Simulation summary

LDA run on MgScPdNi intermetallic (space group No. 216), neutral palladium-on-nickel antisite defect (Pd_Ni), 32-atom host supercell finished: density of states within about 0.4 eV of the Fermi level = 0.613 states/eV per atom
HSE06 run on MgLa2MoO6 (space group R-3), neutral O vacancy, 30-atom cell finished: density of states within about 0.4 eV of the Fermi level = 0.006 states/eV per atom, net spin moment of the cell = 8 μB, largest spin moment on one atom = 1.861 μB
LDA (VWN) run on RhPdIn2 intermetallic (space group No. 123), initial symmetry P4/mmm, configuration 1 finished: density of states within about 0.4 eV of the Fermi level = 0.465 states/eV per atom
r2SCAN run on YPo (space group No. 225) finished: density of states within about 0.4 eV of the Fermi level = 0.624 states/eV per atom, highest zone-centre vibration of the computed cell = 146.8 cm⁻¹
r2SCAN run on L12 Fe3Ga (space group No. 221), iridium-on-gallium substitution (Ir_Ga), on 1 of 8 sublattice sites finished: density of states within about 0.4 eV of the Fermi level = 0.595 states/eV per atom, spin polarisation near the Fermi level = -45.05 %, largest spin moment on one atom = 2.664 μB
r2SCAN+rVV10 run on NiB (space group Cmcm), S substituting for B, 1 in 12 finished: density of states within about 0.4 eV of the Fermi level = 0.377 states/eV per atom
MS0 run on barium ruthenium oxide Ba2Ru2O7 (space group No. 227) finished: density of states within about 0.4 eV of the Fermi level = 0.870 states/eV per atom
optB88-vdW run on TaNb2N3 (space group P-3m1), Bi substituting for Nb (site 1 of 2), 1 in 16 finished: density of states within about 0.4 eV of the Fermi level = 0.241 states/eV per atom
HSE06 run on Hf4InSn intermetallic (space group No. 124) finished: density of states within about 0.4 eV of the Fermi level = 0.536 states/eV per atom
vdW-DF3-opt1 run on scandium hafnium tin carbide Sc3HfSn2C2 (space group No. 156) finished: density of states within about 0.4 eV of the Fermi level = 0.341 states/eV per atom
r2SCAN run on barium strontium copper germanide BaSrCu2Ge4 (space group No. 38), m/n superlattice, m = 1, n = 1 finished: density of states within about 0.4 eV of the Fermi level = 0.373 states/eV per atom
HSE06 run on vanadium ruthenium silicide V5RuSi2 (space group No. 115) finished: density of states within about 0.4 eV of the Fermi level = 0.373 states/eV per atom